At the PET-MAD-S 1.6 (machine-learned potential) level, SbNO (Cc) shows a lowest optical phonon at the zone centre (negative if imaginary) of 142.1 cm⁻¹.